Simulation summary

| Crystal | Space group | Method | Result |
|---|---|---|---|
| Ca3Co2Cu2P4 | P-3m1 | r²SCAN | Cu NQCC (absolute value) 57.9 MHz; highest Cu NQR frequency 28.9 MHz |
| ScPdSn2 | P4/mmm | r²SCAN | Pd NQCC (absolute value) 9.75 MHz; highest Pd NQR frequency 2.93 MHz; principal EFG component V_zz at the Sn site 16.3 ×10²¹ V/m²; electric field gradient asymmetry η at the tin nucleus 0.58 |
| Al2GeSe4 | Cccm | r²SCAN | Ge NQCC (absolute value) 8.24 MHz; highest Ge NQR frequency 1.35 MHz |
| Ag3Ba2Bi4Sr | P-4m2 | r2SCAN+rVV10 | Sr NQCC (absolute value) 14.2 MHz; highest Sr NQR frequency 2.36 MHz |
| Co2La8S | C2/m | r²SCAN | S NQCC (absolute value) 2.05 MHz; highest S NQR frequency 1.05 MHz |
| CuPt2Sc2Zn | Ibam | r²SCAN | Cu NQCC (absolute value) 7.04 MHz; highest Cu NQR frequency 3.83 MHz; principal EFG component V_zz at the Zn site -2.76 ×10²¹ V/m²; electric field gradient asymmetry η at the zinc nucleus 0.32; Zn NQCC (absolute value) 8.14 MHz; highest Zn NQR frequency 2.39 MHz |
| Cr2MnSSe3 | Cm | r²SCAN | S NQCC (absolute value) 2.53 MHz; highest S NQR frequency 1.40 MHz |
| O8S2SrZn | R-3 | r²SCAN | Zn NQCC (absolute value) 2.75 MHz; highest Zn NQR frequency 0.826 MHz; principal EFG component V_zz at the S site -0.25 ×10²¹ V/m²; electric field gradient asymmetry η at the sulfur nucleus 0.00; S NQCC (absolute value) 0.418 MHz; highest S NQR frequency 0.209 MHz |
| CaRuBO5 | C2/c | r²SCAN | Ru NQCC (absolute value) 104 MHz; highest Ru NQR frequency 30.6 MHz; principal EFG component V_zz at the B site 0.171 ×10²¹ V/m²; electric field gradient asymmetry η at the boron nucleus 0.62; B NQCC (absolute value) 0.168 MHz; highest B NQR frequency 0.089 MHz |
| Cu2GaMnSe4 | I-4 | r²SCAN | Ga NQCC (absolute value) 0.275 MHz; highest Ga NQR frequency 0.138 MHz; principal EFG component V_zz at the Se site 13.7 ×10²¹ V/m²; electric field gradient asymmetry η at the selenium nucleus 0.15 |
| CuFNb2O6Sr | I-4m2 | r²SCAN | Cu NQCC (absolute value) 30.1 MHz; highest Cu NQR frequency 15.0 MHz; principal EFG component V_zz at the Nb site 5.64 ×10²¹ V/m²; electric field gradient asymmetry η at the niobium nucleus 0.89; Nb NQCC (absolute value) 43.6 MHz; highest Nb NQR frequency 6.79 MHz |
| AlCr3V4 | P4/mmm | r²SCAN | Al NQCC (absolute value) 0.385 MHz; highest Al NQR frequency 0.115 MHz |